Calculated properties

Q: What does r2SCAN meta-GGA give for the magnesium molybdenum nitride MgMoN2 (space group P63/mmc) (3 GPa)?
A: The entropy S at T = 298.15 K is 47.48 J/(mol K).

Q: What does PET-OMAD-S (machine-learned potential) give for the yttrium scandium phosphide YScP2 (space group R-3m)?
A: The entropy S at T = 298.15 K is 102.40 J/(mol K).